a-B$_{26}$N$_{6}$Nb$_{6}$Ta$_{62}$ | DFT-r2SCAN (remark: a learned potential made the glass; not converged) | thermopower at 300 K 0.9 μV/K